Simulation summary

At the RPA+ on HSE06's orbitals level, vacancy-assisted diffusion of substitutional arsenic on silicon sites in 3C-SiC (q = +1) (remark: In r2SCAN the search met a form with two or more host atoms on other elements' sites, 2.7 eV under the path's top; The program warned of excitonic_instability at the lowest form or on the highest hop, so an electronic state may not be the lowest; At the highest saddle the closed shell isn't the lowest electronic state; If the spin changes on the way, to 2 unpaired electrons, the barrier in r2SCAN could be as low as 5.59 eV; If the spin changes on the way, to 2 unpaired electrons, the barrier in HSE06 could be as low as 6.25 eV; The program warned of gap_may_close; this method missed its lab check) shows a 3D migration barrier of 6.61 eV.